{"compound": "CsCu5S3", "space_group": "Pmma", "method": "DFT (r2SCAN)", "calculated change in the smallest direct energy gap per unit volumetric strain [eV]": 0.05, "inverse volume compressibility [GPa]": 39.0}
{"compound": "Ni3O4", "space_group": "No. 65", "method": "r2SCAN+U", "calculated change in the smallest direct energy gap per unit volumetric strain [eV]": 2.76, "normalized volume derivative of the magnetic moment, (V/M)(dM/dV)": 0.10, "inverse volume compressibility [GPa]": 163}